[HSE06 hybrid DFT] Mg2InOsO6 (space group R3): calculated Eg^dir = 2.61 eV
[r2SCAN meta-GGA] MoMn2Co (space group Fm-3m): reflectivity (450 nm) = 58 %, reflectivity (550 nm) = 55 %, reflectivity (633 nm) = 60 %, reflectivity (650 nm) = 61 %
[vdW-DF2] orthorhombic GeNi, under biaxial strain of +0.8% in the (010) plane: electronic density of states near the Fermi level (within about 0.2 eV) = 0.335 states/eV per atom
[r2SCAN meta-GGA] monoclinic Nb2PdSi2 (space group C2/m, No. 12): elastic constant C11 = 276 GPa, elastic constant C12 = 169 GPa, elastic constant C13 = 129 GPa, elastic constant C22 = 272 GPa, elastic constant C23 = 160 GPa, elastic constant C33 = 334 GPa